First-principles data

We ran DFT-r2SCAN on Y<sub>2</sub>O<sub>2</sub>Te (#70) (calculated at 300 K) and found that its 50% quantile of the κ<sub>L</sub>-weighted phonon frequency distribution for a 100 nm grain size is 74 cm-1 and its 90% quantile of the κ<sub>L</sub>-weighted phonon frequency distribution for a 100 nm grain size is 198 cm-1.
We ran DFT-r2SCAN on Gd<sub>3</sub>LaO<sub>4</sub>Cl<sub>4</sub> (#38) and found that its magnetization is 0.38 T.
When a Zr<sub>0.9</sub>La<sub>0.1</sub>O<sub>1.95</sub>/SiGe gate stack is calculated with DFT-r2SCAN (remark: a learned potential made the glass; this method failed its lab check), the insulator density is 5.356 g cm⁻³ and the insulator ε<sub>∞</sub> is 4.471.
We ran r2SCAN+rVV10 on InAg<sub>2</sub>As (#4) and found that its V/N is 22 A^3/atom.
We ran DFT-r2SCAN on Sr2NdSbO6 (P21/c) (at 300 K) and found that its 50% quantile of the κ<sub>L</sub>-weighted phonon frequency distribution for a 100 nm grain size is 64 cm-1 and its 90% quantile of the κ<sub>L</sub>-weighted phonon frequency distribution for a 100 nm grain size is 227 cm-1.
We ran HSEsol on CdZn15Ge15Sb32Po (P-4) and found that its enthalpy of formation is 0.0 eV per atom.
We ran DFT-r2SCAN on Ga<sub>9</sub>Fe<sub>13</sub> (#12) and found that its Drude plasma frequency is 3.87 eV, its root mean square (RMS) electron velocity on the Fermi surface is 4.29 ×10⁵ m/s, its product of resistivity and mean free path is 18.7 ×10⁻¹⁶ Ω m², its minimum plasma energy ħω_p is 3.77 eV, its maximum Drude plasma frequency is 4.03 eV and its ρλ product along the best axis is 17.2 ×10⁻¹⁶ Ω m².
We ran DFT-PBEsol on ordered Cd<sub>0.5</sub>Zn<sub>0.5</sub>S<sub>0.75</sub>Se<sub>0.25</sub> (#35) (+3.6% axial strain in the [010] direction) and found that its energy relative to the unstrained structure is 5.701 meV/atom and its tension-positive uniaxial stress is 2.238 GPa.
When Ca3AsF3 (P21/m) is calculated with DFT-HSE06, the electron effective mass m* is 0.47 m₀.
When Co<sub>3</sub>YO<sub>6</sub> (#12) is calculated with r2SCAN + SOC, the VB spin splitting is 0.00 meV, the valence-band spin-splitting coefficient α is 0.00 eV Å, the spin-splitting energy ΔE (CB) is 0.00 meV and the conduction band spin splitting parameter α<sub>c</sub> is 0.00 eV Å.
When RbK2Gd(PO4)2 (#164) is calculated with DFT-r2SCAN, the 300 K effective density of valence-band states N<sub>V</sub> is 2.8e+20 cm⁻³, the ΔE to next VB (same spin) is 0.00 eV and the energy offset to the valence-band maximum of the other spin channel is 0.06 eV.
We ran DFT-r2SCAN on Cu<sub>2</sub>Pd<sub>5</sub>Te (#139) (remark: metallic, and in good metals electrons carry most of the heat) and found that its ratio of bulk modulus to shear modulus is 3.48, its longitudinal wave velocity is 4.49 km/s, its sound velocity v<sub>T</sub> (shear mode) is 2.05 km/s, its Debye-averaged speed of sound is 2.31 km/s, its Debye temperature T<sub>D</sub> is 279 K and its κ<sub>L</sub>,min is 0.79 W m⁻¹ K⁻¹.
When XeBr<sub>2</sub> (#139) is calculated with r2SCAN+D4 (remark: without LO-TO splitting), the highest optical phonon frequency at Γ is 298 cm-1.
We ran r2SCAN+rVV10 on RuW<sub>5</sub>Ta<sub>6</sub> (#71) and found that its enthalpy of formation is -0.2 eV per atom.
When free holes in BiNaCs<sub>2</sub>Cl<sub>6</sub> (#225) is calculated with HSE06 + SOC, the maximum PF/τ at room temperature is 19 ×10¹⁰ W/(m K² s), the maximum PF/τ at 600 K is 24 ×10¹⁰ W/(m K² s) and the maximum PF/τ at 900 K is 25 ×10¹⁰ W/(m K² s).
When Mg<sub>2</sub>NiSe<sub>2</sub>O<sub>6</sub>Cl<sub>2</sub> (#12) is calculated with r2SCAN+U, the hole eff. mass (a direction) is 4.7 m₀ and the hole effective mass along the b axis is 13 m₀.
We ran DFT-r2SCAN on Ni<sub>7</sub>Zr<sub>3</sub>P<sub>4</sub> (#12) and found that its average Bader charge of Zr is 1.72 e, its average Bader charge of Ni is -0.17 e and its average Bader charge of P is -0.99 e.
When PtZn<sub>2</sub>O<sub>4</sub> (#95) is calculated with r2SCAN + SOC, the SOC-corrected r2SCAN band gap is 2.15 eV.
We ran DFT-r2SCAN on AlGa<sub>4</sub>Ba<sub>2</sub> (#11) and found that its smallest gallium–gallium separation d<sub>min</sub> is 2.58 Å, its shortest Ga–Al bond length is 2.67 Å and its shortest Ba–Ga bond length is 3.27 Å.
We ran DFT-PBEsol on TaNaN<sub>2</sub> (#166) and found that its lattice parameter a is 3.111 Å, its c is 16.92 Å, its density is 8.146 g cm⁻³ and its mean NN distance is 2.200 Å. Experimentally, TaNaN2 (R-3m) has a = 3.139, c = 16.925 Å.
We ran DFT-r2SCAN on La2Pd4CuP3 (P-4m2) and found that its real part ε<sub>1</sub> of the complex permittivity for 633 nm light is 1.9 and its ε<sub>2</sub> at 633 nm is 13.
We ran DFT-r2SCAN on Ra<sub>3</sub>Tl<sub>2</sub>O<sub>6</sub> (#139) and found that its density of states at the Fermi energy including spin-orbit interaction is 0.08 per eV per atom.
We ran DFT-HSE06 on a neutral S vacancy (site 1 of 2) in Cd2SSe (P-1) (36-atom cell) and found that its calculated largest energy gap near the Fermi level is 0.650 eV and its calculated HOMO-LUMO gap is 0.000 eV.
We ran r2SCAN with HSE06 band edges on a Ta vacancy defect (VTa) in Ta<sub>3</sub>LaO<sub>9</sub> (#12) (4i site at (0.42, 0, 0.26), under the growth conditions most favorable for the defect) (remark: further charges may be stable) and found that its formation energy at the VBM for charge state -3 is 13.02 eV, its formation energy at the VBM for charge state -4 is 14.54 eV and its formation energy at the VBM for charge state -5 is 15.60 eV.